Calculated properties

DFT-r2SCAN run on CaCoHf2N4 (Cmcm) finished: computed band gap E_g = 0.4 eV
HSE06 with spin–orbit coupling run on AlSiSe3 (P-31m), p-type conduction finished: maximum PF/τ at room temperature = 24 ×10¹⁰ W/(m K² s), maximum PF/τ at 600 K = 39 ×10¹⁰ W/(m K² s), maximum PF/τ at 900 K = 48 ×10¹⁰ W/(m K² s)
DFT-PBEsol run on Nb5Cr4Fe (P4/mmm) finished: cell volume per atom = 14 Å3/atom
DFT-r2SCAN run on LaY3Pt8 (P3m1) finished: number of 5d electrons per platinum atom in filled states = 8.9, centre of gravity of the occupied Pt 5d states with respect to the Fermi energy = -3.55 eV
DFT-HSE06 run on LiPbMoF6 (P-31c) finished: computed band gap E_g = 3.8 eV
GW (G0W0@HSE06) run on ordered Cd0.5Zn0.5S (P6_3mc) finished: computed band gap E_g = 2.9 eV
DFT-PBEsol run on L12 CrPt3, (001)-plane biaxial strain: -0.75% finished: DOS within ~0.2 eV of E_F = 1.167 states/eV per atom, degree of spin polarisation around E_F = 58.34 %, largest atomic spin magnetic moment = 2.667 μB, E(ε) − E(0) = 1.940 meV per atom, direction-averaged in-plane stress σ_ip (positive for tension) = -2.974 GPa; vs experiment: unstrained CrPt3 (Pm-3m): ordered moment = 2.22 μB (for Cr, 300 K, ordered alloy)
DFT-r2SCAN run on K2VO2F3 (Pnma) finished: number of 3p electrons per potassium atom in filled states = 6.0, VBM-referenced center of mass of the occupied K 3p partial DOS = -10.93 eV, number of 3d electrons per vanadium atom in filled states = 2.9, VBM-referenced center of mass of the occupied V 3d partial DOS = -3.18 eV, number of 2p electrons per oxygen atom in filled states = 4.7, VBM-referenced center of mass of the occupied O 2p partial DOS = -1.74 eV
phonons alone in r2SCAN, at 300 K run on ZrNbSe2 (P-6m2), spin-orbit: if heavy finished: phonon contribution to the electrical resistivity at room temperature = 35.65 uOhm cm, r2SCAN electron mean free path at room temperature, including any spin-orbit correction = 4.7 nm
DFT-r2SCAN run on NiCoAs2S2 (P2_1) finished: cell volume per atom = 15 Å3/atom
r2SCAN+rVV10 run on CuB2C8N8 (C2/m) finished: EFG V_zz (Cu) = -18.9 ×10²¹ V/m², EFG asymmetry parameter η at the Cu site = 0.02, abs(C_Q) for Cu = 100 MHz, highest NQR transition frequency for Cu = 50.2 MHz, EFG V_zz (B) = -0.21 ×10²¹ V/m², EFG asymmetry parameter η at the B site = 0.96
r2SCAN+rVV10 run on NaAgNpCl6 (P-31c) finished: cell volume per atom = 26 Å3/atom
DFT-r2SCAN run on Zn15Ga (P-6m2) finished: D_calc = 7.39 g/cc
DFT-r2SCAN run on ZrZn2Ge2 (Cmcm) finished: plasma energy ħω_p = 3.67 eV, Fermi-surface rms average of v_F = 5.39 ×10⁵ m/s, resistivity–mean free path product (ρλ) = 21.3 ×10⁻¹⁶ Ω m², min. plasma freq. = 2.78 eV, Drude plasma energy (maximum over directions) = 4.07 eV, resistivity–mean free path product along the best axis = 17.9 ×10⁻¹⁶ Ω m²
r2SCAN+rVV10 run on Cs4CuAuP2 (C2/m) finished: cell volume per atom = 33 Å3/atom
DFT-r2SCAN run on wurtzite-stannite Cu2HgSiS4 finished: temperature coefficient of the band gap at room temperature = -0.23 meV/K, band gap ZPR = -84 meV, vibrational correction to the energy gap at room temperature including zero-point motion = -121 meV, thermal shift of the energy gap on going from 0 to 300 K = -37 meV, average electronic dielectric constant = 8.10
DFT-r2SCAN run on BaSr2Ti3O9 (P4/mmm), (100)-plane biaxial strain: +1% finished: E(ε) − E(0) = 2.493 meV per atom, direction-averaged in-plane stress σ_ip (positive for tension) = 3.539 GPa
r2SCAN with spin–orbit coupling run on CsCu3O2 (P-3m1), CB electrons finished: largest ratio of power factor to scattering time at room temperature with a thermopower of at least 100 μV/K in magnitude = 13 ×10¹⁰ W/(m K² s)
DFT-r2SCAN run on amorphous Fe68B26Ta6 (remark: a learned potential made the glass) finished: material density = 8.18 g/cc
DFT-r2SCAN run on SrV2O6 (Pnma) finished: n-type DOS effective mass = 15 m_e, conduction-band effective DOS at room temperature = 1.4e+21 cm⁻³, ΔE to next CB = 0.00 eV, effective mass (holes) = 9.1 m_e, valence band DOS mass = 13 m_e, effective density of states in the valence band at room temperature = 1.2e+21 cm⁻³
MACE-MPA-0 (machine-learned potential) run on BaTaO3 (Pm-3m) finished: cell volume per atom = 14 Å3/atom
DFT-r2SCAN run on Ti5WIr4 (P4/mmm) finished: nearest-neighbour Ti–Ir distance = 2.65 angstrom, nearest-neighbour Ti–W distance = 2.69 angstrom
DFT-r2SCAN run on La4Pt3Cu (Pm) finished: mean Bader atomic volume of lanthanum = 23.0 Å^3, mean Bader atomic volume of platinum = 29.4 Å^3, mean Bader atomic volume of copper = 22.2 Å^3
r2SCAN+rVV10 run on RbKPdCl4 (Pmmm) finished: n-type DOS effective mass = 1.7 m_e, conduction-band effective DOS at room temperature = 5.7e+19 cm⁻³, ΔE to next CB = 4.10 eV, effective mass (holes) = 3.7 m_e, valence band DOS mass = 7.8 m_e, effective density of states in the valence band at room temperature = 5.5e+20 cm⁻³